Simulation summary

When wolframite indium orthoniobate is calculated with evGW0 from r2SCAN, the least direct gap by evGW0 is 5.43 eV.